DFT results

[r2SCAN+rVV10] monoclinic K3Y2AcSe6 (C2/m): mean Bader basin volume (K) = 21.6 Å³, mean Bader basin volume (Y) = 15.6 Å³, mean Bader basin volume (Ac) = 25.4 Å³, mean Bader basin volume (Se) = 40.5 Å³
[r²SCAN] Y2RhAu (Amm2): mean Bader basin volume (Y) = 15.8 Å³, mean Bader basin volume (Rh) = 28.5 Å³, mean Bader basin volume (Au) = 29.5 Å³
[r2SCAN+rVV10] CuGaCOCl4 (P-1): mean Bader basin volume (Cu) = 14.3 Å³, mean Bader basin volume (Ga) = 10.9 Å³, mean Bader basin volume (C) = 11.9 Å³, mean Bader basin volume (O) = 18.8 Å³, mean Bader basin volume (Cl) = 31.1 Å³
[r²SCAN] monoclinic Ca2RuOsO6 (P2_1/m): mean Bader basin volume (Ca) = 11.1 Å³, mean Bader basin volume (Ru) = 11.3 Å³, mean Bader basin volume (Os) = 11.1 Å³, mean Bader basin volume (O) = 11.7 Å³